[r2SCAN] LaY3Ni8 in R3m: plasma frequency = 2.48 eV, rms Fermi velocity = 3.19 ×10⁵ m/s, resistivity times mean free path = 27.3 ×10⁻¹⁶ Ω m², lowest plasma frequency = 2.43 eV, highest plasma frequency = 2.51 eV, resistivity times mean free path along best axis = 26.6 ×10⁻¹⁶ Ω m²
[r2SCAN + SOC] Tl3TeCl7 in Cm: valence spin splitting = 0.00 meV, conduction spin splitting = 0.00 meV
[r2SCAN] LaAl(PO4)2 in P-3, at 600 K: frequency below which heat is carried in 100 nm grains (50%) = 191 cm-1, frequency below which heat is carried in 100 nm grains (90%) = 554 cm-1
[r2SCAN-L] Y2NiZn in P4/mmm: formation energy = -0.38 eV/atom
[r2SCAN+U+rVV10] KAg2CuCl6 in P1: magnetisation = 0.046 T, spin polarisation at Fermi level = 5 %
[GW (G0W0@r2SCAN)] HfGeO4 in I41/a: computed least direct gap = 6.97 eV, quasiparticle weight at valence top = 0.79, quasiparticle weight at conduction bottom = 0.83, computed band gap with spin-orbit coupling = 6.84 eV, computed least direct gap with spin-orbit coupling = 6.96 eV
[PBEsol] Pb3Zn2SeSTe3 in Cm: volume = 30.4 Å³/atom
[r2SCAN] PdInTaO6 in P42nm, at 600 K: frequency below which heat is carried (50%) = 68 cm-1, frequency below which heat is carried (90%) = 175 cm-1